We ran rev-vdW-DF2 on As4SO7 [P-1] (at 1.5 GPa) and found that its V/N is 15.0 A^3/atom.